{"compound": "Y2FeO4", "space_group": "I4/mmm", "method": "DFT-PBEsol", "remark": "another spin order may be lower", "magnetic moment [μB/formula unit]": 2.51}
{"compound": "Fe3MgB8O16", "space_group": "P2, #3", "method": "r2SCAN+U", "magnetic moment [μB/formula unit]": 0.00}
{"compound": "PtFeO3", "space_group": "R-3, #148", "method": "r2SCAN+U", "remark": "the magnetic order is undecided", "magnetic moment [μB/formula unit]": 4.0}
{"compound": "GdBiV5O18As", "space_group": "C2, #5", "method": "DFT (r2SCAN)", "remark": "the magnetic order is undecided", "magnetic moment [μB/formula unit]": 7.00}
{"compound": "ScTiO3", "space_group": "R3c, #161", "method": "DFT-PBE", "magnetic moment [μB/formula unit]": 0.85}
{"compound": "Cs2Se2O7", "space_group": "C2/c", "method": "DFT (r2SCAN)", "magnetic moment [μB/formula unit]": 0.00}
{"compound": "AgBe2BSe4", "space_group": "I-42m", "method": "HSEsol", "magnetic moment [μB/formula unit]": 0.00}
{"compound": "LiNbO3-type TiMgO3", "space_group": "R3c, #161", "method": "DFT (r2SCAN)", "magnetic moment [μB/formula unit]": 0.00}
{"compound": "spinel Al2CdO4", "method": "DFT (r2SCAN)", "magnetic moment [μB/formula unit]": 0.00}
{"compound": "W2BiLiO8", "space_group": "C2, #5", "method": "DFT-PBEsol", "magnetic moment [μB/formula unit]": 0.00}
{"compound": "Sc3GaO6", "space_group": "Ia-3", "method": "hybrid DFT (HSE06)", "magnetic moment [μB/formula unit]": 0.00}
{"compound": "MnRuBr6", "space_group": "C2/m", "method": "hybrid DFT (HSE06)", "remark": "another spin order may be lower", "magnetic moment [μB/formula unit]": 6.99}
{"compound": "alpha-BeCl2", "space_group": "Ibam", "method": "r2SCAN+rVV10", "magnetic moment [μB/formula unit]": 0.00}
{"compound": "Cs2PoSeS", "space_group": "C2/m, #12", "method": "DFT (r2SCAN)", "magnetic moment [μB/formula unit]": 0.00}
{"compound": "FeLiO2", "space_group": "Pnnm, #58", "method": "DFT (r2SCAN)", "magnetic moment [μB/formula unit]": 0.00}
{"compound": "AlNdH6", "space_group": "R-3, #148", "method": "DFT (r2SCAN)", "remark": "4f moments left out", "magnetic moment [μB/formula unit]": 0.00}
{"compound": "W6Ti3CsSi18N36", "space_group": "P-6m2, #187", "method": "DFT (r2SCAN)", "remark": "the magnetic order is undecided", "magnetic moment [μB/formula unit]": 2.79}
{"compound": "WBiO4", "space_group": "Cmcm, #63", "method": "r2SCAN+U", "magnetic moment [μB/formula unit]": 1.00}
{"compound": "Ni3Ir3Mn2", "space_group": "P4mm, #99", "method": "DFT-PBE", "remark": "another spin order may be lower", "magnetic moment [μB/formula unit]": 6.38}
{"compound": "Ca3MnCuO5", "space_group": "Imm2", "method": "MS1", "remark": "another spin order may be lower", "magnetic moment [μB/formula unit]": 4.0}
{"compound": "hexagonal U3O8", "method": "DFT (r2SCAN)", "magnetic moment [μB/formula unit]": 0.00}
{"compound": "Ga2Ir4VMg", "space_group": "P4/mmm, #123", "method": "r2SCAN+SOC", "remark": "another spin order may be lower", "magnetic moment [μB/formula unit]": 1.09}
{"compound": "NiPt2Co", "space_group": "P4/mmm, #123", "method": "MVS", "magnetic moment [μB/formula unit]": 3.83}
{"compound": "Al2NiCo", "space_group": "R3m, #160", "method": "DFT (r2SCAN)", "remark": "another spin order may be lower", "magnetic moment [μB/formula unit]": 1.88}
{"compound": "Zr2HfC2", "space_group": "C2/c, #15", "method": "DFT (r2SCAN)", "magnetic moment [μB/formula unit]": 0.00}
{"compound": "Cr2MgLi4H12", "space_group": "C2/m, #12", "method": "DFT (r2SCAN)", "magnetic moment [μB/formula unit]": 6.00}
{"compound": "VOTe", "space_group": "Cmmm, #65", "method": "DFT-PBE", "remark": "another spin order may be lower", "magnetic moment [μB/formula unit]": 1.40}
{"compound": "Al3Gd2LaTe6", "space_group": "P1, #1", "method": "DFT-PBEsol", "remark": "another spin order may be lower", "magnetic moment [μB/formula unit]": 14.00}
{"compound": "FeInIrS5", "space_group": "P2/m", "method": "r2SCAN+rVV10", "magnetic moment [μB/formula unit]": 0.00}
{"compound": "CoBa2GeO6", "space_group": "P21, #4", "method": "r2SCAN+U", "magnetic moment [μB/formula unit]": 0.00}
{"compound": "NbTi2Ba3O9", "space_group": "P-3m1, #164", "method": "r2SCAN+U", "magnetic moment [μB/formula unit]": 0.00}
{"compound": "filled skutterudite Ru4EuP12", "method": "PBE+U", "magnetic moment [μB/formula unit]": 6.90}